We ran r²SCAN with HSE06 band edges on a Mg interstitial in magnesium cyanamide (space group R3̄m, no. 166) and found that its ZPL (e⁻ capture at q = +2) is 2.93 eV, its E_rel (e⁻ capture at q = +2) is 2.12 eV, its mean phonon energy E_ph for capture of an electron by the +2 charge state is 24 meV, its lower-bound estimate of the Huang–Rhys parameter S for electron trapping in charge state +2 is 89.9, its classical activation energy for non-radiative electron capture by a centre of charge +2 is 0.08 eV and its peak emission energy E_em for electron capture at charge +2 (if radiative) is 0.81 eV.
When Y2Pd3AlSi4 (space group P-4m2) is calculated with r2SCAN, the free-carrier plasma frequency is 4.13 eV, the rms band velocity at the Fermi level is 6.33 ×10⁵ m/s, the interconnect figure of merit ρλ is 20.1 ×10⁻¹⁶ Ω m², the smallest principal plasma frequency is 2.61 eV, the ħω_p (max) is 4.72 eV and the figure of merit ρλ along the optimal transport axis is 16.2 ×10⁻¹⁶ Ω m².